C6H8O6U (P-1) / r²SCAN+rVV10 / calculated bandgap energy 2.91 eV
SrLa (P-6m2) / hybrid DFT (HSE06) / calculated bandgap energy 0.00 eV